First-principles data

crystal & space group & functional & result \\
\hline
SrLaPt2 & Amm2 & r2SCAN meta-GGA & 44 component of the elastic stiffness tensor in Voigt notation 21.8 GPa; 55 component of the elastic stiffness tensor in Voigt notation 34.8 GPa; 66 component of the elastic stiffness tensor in Voigt notation 32.8 GPa \\
W3MoSe6S2 & P3m1 & r2SCAN+rVV10 & 11 component of the elastic stiffness tensor in Voigt notation 212 GPa; 12 component of the elastic stiffness tensor in Voigt notation 46.7 GPa; 13 component of the elastic stiffness tensor in Voigt notation 10.9 GPa; 33 component of the elastic stiffness tensor in Voigt notation 49.1 GPa; 44 component of the elastic stiffness tensor in Voigt notation 16.0 GPa; 14 component of the elastic stiffness tensor in Voigt notation 0.0 GPa \\
Sr2Pt2Al3 & No. 12 & r2SCAN meta-GGA & 11 component of the elastic stiffness tensor in Voigt notation 106 GPa; 12 component of the elastic stiffness tensor in Voigt notation 42.5 GPa; 13 component of the elastic stiffness tensor in Voigt notation 33.9 GPa; 22 component of the elastic stiffness tensor in Voigt notation 152 GPa; 23 component of the elastic stiffness tensor in Voigt notation 63.8 GPa; 33 component of the elastic stiffness tensor in Voigt notation 159 GPa \\
Pr2Ta2O7Cl2 & No. 12 & r2SCAN meta-GGA & 44 component of the elastic stiffness tensor in Voigt notation 58.2 GPa; 55 component of the elastic stiffness tensor in Voigt notation 44.1 GPa; 66 component of the elastic stiffness tensor in Voigt notation 70.9 GPa; 15 component of the elastic stiffness tensor in Voigt notation -22.2 GPa; 25 component of the elastic stiffness tensor in Voigt notation -1.2 GPa; 35 component of the elastic stiffness tensor in Voigt notation -19.0 GPa \\
LaMgAg & No. 189 & r2SCAN meta-GGA & 11 component of the elastic stiffness tensor in Voigt notation 63.7 GPa; 12 component of the elastic stiffness tensor in Voigt notation 35.7 GPa; 13 component of the elastic stiffness tensor in Voigt notation 48.0 GPa; 33 component of the elastic stiffness tensor in Voigt notation 61.4 GPa; 44 component of the elastic stiffness tensor in Voigt notation 21.7 GPa \\
MgIr3 & No. 44 & r2SCAN meta-GGA & 44 component of the elastic stiffness tensor in Voigt notation 118 GPa; 55 component of the elastic stiffness tensor in Voigt notation 141 GPa; 66 component of the elastic stiffness tensor in Voigt notation 102 GPa \\
In3(PO4)2 & No. 220 & r2SCAN meta-GGA & 11 component of the elastic stiffness tensor in Voigt notation 124 GPa; 12 component of the elastic stiffness tensor in Voigt notation 49.9 GPa; 44 component of the elastic stiffness tensor in Voigt notation 17.4 GPa \\
Sb2OSe2 & C2/m & r2SCAN+rVV10 & 44 component of the elastic stiffness tensor in Voigt notation 39.5 GPa; 55 component of the elastic stiffness tensor in Voigt notation 9.1 GPa; 66 component of the elastic stiffness tensor in Voigt notation 13.5 GPa; 15 component of the elastic stiffness tensor in Voigt notation 0.4 GPa; 25 component of the elastic stiffness tensor in Voigt notation -7.9 GPa; 35 component of the elastic stiffness tensor in Voigt notation -7.4 GPa \\
Na5Ho4Si4O16F & No. 82 & r2SCAN meta-GGA & 16 component of the elastic stiffness tensor in Voigt notation -7.8 GPa \\
Mg5AuGa2 & No. 55 & r2SCAN meta-GGA & 44 component of the elastic stiffness tensor in Voigt notation 28.8 GPa; 55 component of the elastic stiffness tensor in Voigt notation 27.6 GPa; 66 component of the elastic stiffness tensor in Voigt notation 12.7 GPa \\
Ta4CoAs & No. 97 & r2SCAN meta-GGA & 11 component of the elastic stiffness tensor in Voigt notation 392 GPa; 12 component of the elastic stiffness tensor in Voigt notation 161 GPa; 13 component of the elastic stiffness tensor in Voigt notation 131 GPa; 33 component of the elastic stiffness tensor in Voigt notation 401 GPa; 44 component of the elastic stiffness tensor in Voigt notation 127 GPa; 66 component of the elastic stiffness tensor in Voigt notation 135 GPa \\
RbCuZrS3 & Cmcm & r2SCAN meta-GGA & 11 component of the elastic stiffness tensor in Voigt notation 118 GPa; 12 component of the elastic stiffness tensor in Voigt notation 19.2 GPa; 13 component of the elastic stiffness tensor in Voigt notation 17.2 GPa; 22 component of the elastic stiffness tensor in Voigt notation 53.3 GPa; 23 component of the elastic stiffness tensor in Voigt notation 17.8 GPa; 33 component of the elastic stiffness tensor in Voigt notation 145 GPa \\
YSnGe & No. 63 & r2SCAN meta-GGA & 11 component of the elastic stiffness tensor in Voigt notation 138 GPa; 12 component of the elastic stiffness tensor in Voigt notation 47.7 GPa; 13 component of the elastic stiffness tensor in Voigt notation 58.0 GPa; 22 component of the elastic stiffness tensor in Voigt notation 85.9 GPa; 23 component of the elastic stiffness tensor in Voigt notation 41.7 GPa; 33 component of the elastic stiffness tensor in Voigt notation 142 GPa \\
HfTi5 & No. 71 & r2SCAN meta-GGA & 44 component of the elastic stiffness tensor in Voigt notation 59.0 GPa; 55 component of the elastic stiffness tensor in Voigt notation 58.5 GPa; 66 component of the elastic stiffness tensor in Voigt notation 58.5 GPa \\
Ti6CN5 & No. 12 & r2SCAN meta-GGA & 44 component of the elastic stiffness tensor in Voigt notation 215 GPa; 55 component of the elastic stiffness tensor in Voigt notation 212 GPa; 66 component of the elastic stiffness tensor in Voigt notation 201 GPa; 15 component of the elastic stiffness tensor in Voigt notation -12.3 GPa; 25 component of the elastic stiffness tensor in Voigt notation 15.9 GPa; 35 component of the elastic stiffness tensor in Voigt notation 4.4 GPa \\
Sc8FeGa2 & C2/m & r2SCAN meta-GGA & 46 component of the elastic stiffness tensor in Voigt notation 3.7 GPa \\
Ba2CuTeO6 & No. 2 & r2SCAN meta-GGA & 11 component of the elastic stiffness tensor in Voigt notation 193 GPa; 12 component of the elastic stiffness tensor in Voigt notation 62.6 GPa; 13 component of the elastic stiffness tensor in Voigt notation 64.3 GPa; 22 component of the elastic stiffness tensor in Voigt notation 143 GPa; 23 component of the elastic stiffness tensor in Voigt notation 45.5 GPa; 33 component of the elastic stiffness tensor in Voigt notation 181 GPa \\
MnIn2F8 & No. 12 & r2SCAN+U & 44 component of the elastic stiffness tensor in Voigt notation 21.6 GPa; 55 component of the elastic stiffness tensor in Voigt notation 52.5 GPa; 66 component of the elastic stiffness tensor in Voigt notation 28.2 GPa; 15 component of the elastic stiffness tensor in Voigt notation -38.9 GPa; 25 component of the elastic stiffness tensor in Voigt notation 11.7 GPa; 35 component of the elastic stiffness tensor in Voigt notation -2.9 GPa \\
BaMgZn2 & Pnma & r2SCAN meta-GGA & 44 component of the elastic stiffness tensor in Voigt notation 17.7 GPa; 55 component of the elastic stiffness tensor in Voigt notation 16.8 GPa; 66 component of the elastic stiffness tensor in Voigt notation 15.6 GPa \\
Na4Sn4(C2O4)3F6 & No. 2 & r2SCAN meta-GGA & 45 component of the elastic stiffness tensor in Voigt notation 0.0 GPa; 46 component of the elastic stiffness tensor in Voigt notation 2.0 GPa; 56 component of the elastic stiffness tensor in Voigt notation 7.9 GPa \\
CaNiGa3 & No. 107 & r2SCAN meta-GGA & 11 component of the elastic stiffness tensor in Voigt notation 132 GPa; 12 component of the elastic stiffness tensor in Voigt notation 27.0 GPa; 13 component of the elastic stiffness tensor in Voigt notation 68.8 GPa; 33 component of the elastic stiffness tensor in Voigt notation 124 GPa; 44 component of the elastic stiffness tensor in Voigt notation 36.6 GPa; 66 component of the elastic stiffness tensor in Voigt notation 32.0 GPa \\
YMgGaGe2 & No. 156 & r2SCAN meta-GGA & 11 component of the elastic stiffness tensor in Voigt notation 133 GPa; 12 component of the elastic stiffness tensor in Voigt notation 39.2 GPa; 13 component of the elastic stiffness tensor in Voigt notation 39.3 GPa; 33 component of the elastic stiffness tensor in Voigt notation 118 GPa; 44 component of the elastic stiffness tensor in Voigt notation 48.0 GPa; 14 component of the elastic stiffness tensor in Voigt notation 6.0 GPa \\
SrCaCu4 & No. 71 & r2SCAN meta-GGA & 44 component of the elastic stiffness tensor in Voigt notation 28.4 GPa; 55 component of the elastic stiffness tensor in Voigt notation 28.2 GPa; 66 component of the elastic stiffness tensor in Voigt notation 24.5 GPa \\
Ag2MnF8 & No. 12 & r2SCAN+U & 44 component of the elastic stiffness tensor in Voigt notation 5.5 GPa; 55 component of the elastic stiffness tensor in Voigt notation 7.5 GPa; 66 component of the elastic stiffness tensor in Voigt notation 10.3 GPa; 15 component of the elastic stiffness tensor in Voigt notation -10.8 GPa; 25 component of the elastic stiffness tensor in Voigt notation -3.9 GPa; 35 component of the elastic stiffness tensor in Voigt notation -7.8 GPa \\